DFT results

Mn2YGe2 [I4/mmm], neutral native Y interstitial, 25-atom cell, from the pure elements | DFT-LDA (remark: doubtful: it includes the strain energy of another functional's geometry) | formation energy 1.98 eV